Calculated properties

Ti$_{2}$Ag [Cmmm, #65]; PBEsol+DMFT; γ: 18.738 mJ/(mol K²)
VMn$_{2}$Al$_{3}$ [P4mm, #99]; r2SCAN; convex hull distance ΔE$_{hull}$: 75 meV atom⁻¹; E$_{coh}$: 3.92 eV/atom; total DOS at the Fermi energy: 0.39 per eV per atom; bare linear specific-heat coefficient γ$_{b}$: 5.52 mJ/(mol K²); D$_{calc}$: 4.74 g/cc
Ba$_{2}$Ti$_{2}$O$_{5}$ [Imma, #74]; r2SCAN+U; convex hull distance ΔE$_{hull}$: 48 meV atom⁻¹; total DOS at the Fermi energy: 0.08 per eV per atom; bare linear specific-heat coefficient γ$_{b}$: 1.62 mJ/(mol K²); D$_{calc}$: 5.54 g/cc
amorphous Sb$_{0.47}$Se$_{0.29}$Te$_{0.24}$; r2SCAN+rVV10 (remark: a learned potential made the glass); phonon entropy at 300 K: 5.76 k_B per atom; zero-point energy: 19.1 meV atom⁻¹
Sc$_{2}$Pd$_{4}$GaAl [P$\bar{3}$m1, #164]; r2SCAN; convex hull distance ΔE$_{hull}$: 31 meV atom⁻¹; E$_{coh}$: 4.75 eV/atom; total DOS at the Fermi energy: 0.65 per eV per atom; bare linear specific-heat coefficient γ$_{b}$: 12.24 mJ/(mol K²); D$_{calc}$: 7.49 g/cc
Ba$_{3}$GaTiN$_{4}$ [C2/c, #15]; PET-MAD, harmonic, on a structure that the potential relaxed and DFT didn't; MLIP ratio of the top to the bottom of the first phonon gap (1 if gapless): 1.06; zero-point vibrational energy (ZPVE) from a machine-learning interatomic potential: 49.9 meV atom⁻¹; harmonic lattice entropy at 298 K from ML force field phonons: 256.5 J/(mol K)
Sr2MgAg4Zn3 [P-4m2]; r2SCAN; convex hull distance ΔE$_{hull}$: 51 meV atom⁻¹; E$_{coh}$: 2.33 eV/atom; total DOS at the Fermi energy: 0.44 per eV per atom; bare linear specific-heat coefficient γ$_{b}$: 10.5 mJ/(mol K²); D$_{calc}$: 6.15 g/cc
L12 TaCo3 [Pm-3m], +1.5% biaxial strain in the (001) plane; PBEsol+DMFT; γ: 12.456 mJ/(mol K²)
VMn8 [I4/mmm]; PBEsol+DMFT; γ: 102.24 mJ/(mol K²)
Sc$_{3}$RuGa$_{2}$Al$_{3}$ [P$\bar{6}$2m, #189]; PBEsol+DMFT; γ: 10.395 mJ/(mol K²)
Sr2Pd3InGa4 [P-4m2]; r2SCAN; convex hull distance ΔE$_{hull}$: 49 meV atom⁻¹; E$_{coh}$: 3.63 eV/atom; total DOS at the Fermi energy: 0.55 per eV per atom; bare linear specific-heat coefficient γ$_{b}$: 13.1 mJ/(mol K²); D$_{calc}$: 7.07 g/cc
RbFeCl3 [C2/c]; r2SCAN+U; entropy of lattice vibrations at 50 K: 38.5 J/(mol K); entropy of lattice vibrations at 100 K: 89.0 J/(mol K); entropy of lattice vibrations at 200 K: 161.0 J/(mol K); entropy of lattice vibrations at 298 K: 207.5 J/(mol K); entropy of lattice vibrations at 600 K: 293.0 J/(mol K); entropy of lattice vibrations at 1000 K: 356.0 J/(mol K)
Co$_{16}$Al$_{15}$B [Fm$\bar{3}$m, #225], element: B; r2SCAN, harmonic, at constant volume; harmonic heat capacity C$_{V}$ at 298 K (r2SCAN): 678 J/(mol K)
beta-tellurium trioxide (TeO3), under an applied pressure of 6 GPa; r2SCAN; lowest zone-center optical phonon frequency (negative if imaginary): 232.4 cm^-1; orientation-averaged linear thermal expansion coefficient α$_{L}$(300 K): 5.539 ppm/°C; linear thermal expansion coefficient perpendicular to the c axis at 300 K: 6.110 ppm/°C; c-axis coefficient of thermal expansion (CTE) at 300 K: 4.397 ppm/°C; thermodynamic Grüneisen parameter γ$_{th}$ at 300 K: 0.867; C$_{p}$ at 300 K: 68.92 J/(mol K)
MgNi$_{2}$Pb [Fm$\bar{3}$m, #225]; a learned potential, quasi-harmonic to first order, at constant pressure, on a structure that the potential relaxed and DFT didn't; constant-pressure heat capacity at 300 K from a machine-learning potential: 100.8 J/(mol K)
CaHfNbIr$_{2}$ [I$\bar{4}$m2, #119]; r2SCAN; convex hull distance ΔE$_{hull}$: 8 meV atom⁻¹; E$_{coh}$: 6.52 eV/atom; total DOS at the Fermi energy: 0.53 per eV per atom; bare linear specific-heat coefficient γ$_{b}$: 6.25 mJ/(mol K²); D$_{calc}$: 10.89 g/cc; formation energy per atom including spin-orbit coupling: -0.700 eV/atom